Simulation summary

| Formula | Symmetry | System | Theory | Remark | Result |
|---|---|---|---|---|---|
| Rb2TaCl3F | Immm | - | DFT (r2SCAN) | - | formation enthalpy -1.69 eV atom⁻¹ |
| TlIr(PO4)2 | C2/m | - | DFT (r2SCAN) | - | ΔE_hull 53 meV per atom; E_coh per atom 4.92 eV atom⁻¹; ρ 5.67 g cm⁻³; energy of formation including the spin-orbit interaction -1.686 eV atom⁻¹ |
| (110)-oriented AgMgVO4 surface | Pnma | top layer O, then O | DFT (r2SCAN) | - | energy of occupied surface states above the valence band maximum 0.36 eV; isotropic surface stress f (tensile positive) 0.7 N/m |
| WCrRh6 | P4/mmm | - | DFT (r2SCAN) | - | N(EF) including spin-orbit coupling 0.80 per eV per atom; binding energy per atom relative to free atoms (SOC included) 5.53 eV atom⁻¹ |
| ScUSe4 | P2/m | - | r2SCAN+rVV10 | - | mean atomic volume 27.7 Å³ per atom |
| (001)-oriented Co5Al6 surface | Immm | top layer Co, then CoAl2 | DFT (r2SCAN) | - | isotropic surface stress f (tensile positive) 1.9 N/m |
| CuSn | P21/m | - | DFT (LDA) | - | formation enthalpy 0.05 eV atom⁻¹ |
| crystalline HfTa on amorphous HfSiO4 with 7 O/nm² between them | - | - | DFT (r2SCAN) | a learned potential made the glass | work function of the separated electrode 4.094 eV; rigid work of separation 2.207 J m⁻² |
| NaSnBi3 | P21/m | - | DFT (r2SCAN) | - | ρ 7.77 g cm⁻³; decomposition energy (negative if stable) 66 meV per atom; E_coh per atom 2.33 eV atom⁻¹; electronic DOS g(EF) 0.248 per eV per atom |
| Cs2MnV2O6Br2 | Cmm2 | - | r2SCAN+U | - | B/G ratio 2.60; longitudinal sound velocity vL 3.23 km s⁻¹; transverse sound velocity 1.63 km s⁻¹; average sound speed v_avg 1.83 km s⁻¹; Debye temp. 193 K; κL,min 0.46 W m-1 K-1 |
| ZrNbCB | P4/mmm | - | DFT-PBEsol | - | C13 104.3 GPa; C33 553.6 GPa; C44 133.3 GPa; ħω_p (directional average) 3.368 eV; basal-plane Drude plasma energy ħω_p 3.325 eV; intraband plasma energy for polarisation parallel to the c axis 3.454 eV |
| ZnO | - | interstitial Br (Br_i) diffusion, charge state -1 | RPA+ on r2SCAN's orbitals | this method missed its lab check | Em (3D) 0.85 eV |
| Lu3SbO7 | P-1 | - | DFT (r2SCAN) | - | formation enthalpy -3.20 eV atom⁻¹ |
| LaHAt2 | P63/mmc | - | r2SCAN+rVV10 | - | me* in the ab plane 1.4 m0; me*[001] 1.1 m0 |
| Mg2TlSbN4 | Pmn21 | - | hybrid DFT (HSE06) | - | computed smallest direct gap 1.763 eV |
| (100)-oriented CdHg2Zn2Te5 surface | I-4m2 | thickness t = 8.9 Å | vdW-DF3-opt2 | doubtful: it includes the strain energy of another functional's geometry | surface formation energy 0.31 J m⁻² |